Simulation summary

| Formula | Space group | Method | Mean bond length between the Ni site and its 12 nearest neighbours [Å] |
|---|---|---|---|
| AgCoNi6 | P2/m | DFT-r2SCAN | 2.519 |